Ga2Hf (Cmmm, orthorhombic) by r2SCAN → DOS at the Fermi level 0.28 per eV per atom
Au2Bi3 (P63/mmc) by r2SCAN → elastic shear modulus 8 GPa, tensile modulus 24 GPa
gallium oxide (Im-3m, cubic) by DD-RSH-CAM with spin-orbit coupling → calculated DD-RSH-CAM direct–fundamental gap difference E_g,dir − E_g 0.00 eV
Al2N6W3 (Cm, monoclinic) by r2SCAN → volume per atom 9.8 Å³/atom
C20H14F4N4O2 (P-1, triclinic) by r2SCAN+rVV10 → electron DOS mass m_de 5.6 m_0, 300 K effective density of conduction-band states N_C 3.3e+20 cm^-3, energy difference between the first and second conduction bands 0.26 eV, hole effective mass m_h* 13 m_0, hole density-of-states effective mass 13 m_0, VB effective density of states at 300 K 1.2e+21 cm^-3
BaLa2O5Pd (P4/mbm, tetragonal) by HSE06 → volume per atom 15.5 Å³/atom
In8S3Se3Te2 (Pm, monoclinic), neutral Va(S) (site 2 of 3), 32-atom supercell by LDA → calculated largest E_g near the Fermi energy 0.285 eV, calculated highest occupied to lowest unoccupied eigenvalue gap 0.285 eV
CoY2 (Pnma, orthorhombic) by r2SCAN → volume per atom 23.4 Å³/atom
Nb2PdS6 (C2/m, monoclinic) by r2SCAN+rVV10 → magnetic moment per atom 0.00 μ_B/atom
La5InSe8 (I-4) by r2SCAN+rVV10 shifted to the HSE06 gap → RI at 589 nm (polarization ⊥ c) 3.32, refractive index along the c axis at 589 nm 3.31
At3P (R-3, rhombohedral) by r2SCAN+D3(BJ) → directional harmonic mean hole mass ⟨1/m_h*⟩⁻¹ 1.571 m_0
HfSeTe (C2/m, monoclinic) by r2SCAN+rVV10 (remark: may be too low, without LO-TO splitting) → highest phonon frequency ω_max 213 1/cm
Ca2GaSn4 (I4/mmm, tetragonal) by r2SCAN → Ga 4s orbital occupancy per atom 1.6, Ga 4s-band center vs. E_F (occupied states) -5.22 eV, Ga 4p orbital occupancy per atom 2.1, Ga 4p-band center vs. E_F (occupied states) -2.76 eV, Sn 5s orbital occupancy per atom 1.6, Sn 5s-band center vs. E_F (occupied states) -6.97 eV
Al2GaP3 (P3m1, trigonal), -0.8% [0001] uniaxial strain by GFN1-xTB (tight binding) → volume per atom 21.7 Å³/atom
AlPS2Se2 (C2, monoclinic) by PBEsol → volume per atom 23.8 Å³/atom
AgAuCaLa (F-43m, cubic) by PBEsol → elastic constant C44 25.27 GPa, direction-averaged Drude plasma frequency 4.537 eV, direction-averaged ρλ 12.68 10⁻¹⁶ Ω m², polycrystalline Poisson's ratio ν (Hill average) 0.339, longitudinal wave velocity of the polycrystalline aggregate 3.361 km s⁻¹, S-wave velocity of the polycrystalline material 1.659 km s⁻¹